formula & symmetry & method & spin splitting between the valence band edges [eV] & energy separation between the spin-up and spin-down conduction band minima [eV] \\
\hline
Mn2P3O10 & P-1 & r²SCAN+U & 1.18 & 2.28 \\